* MgZn2-type YRu$_2$: r2SCAN unit-cell volume (12 atoms) 211.4 Å³
* tetragonal Sc$_3$Ru$_2$Ga (space group P4/mmm, tetragonal): PET-OMat-S (machine-learned potential) unit-cell volume (6 atoms) 104.6 Å³